We ran SevenNet-0 (machine-learned potential) on wurtzite-stannite Ag$_2$HgSnSe$_4$ and found that its volume of the conventional unit cell is 467.5 Å³, its number of formula units Z is 2 and its volume per atom is 29.22 Å³.

When chalcopyrite AgAlS2 (I-42d) is calculated with rSCAN, the volume of the unit cell is 338.9 Å³ and the number of atoms in the cell is 16.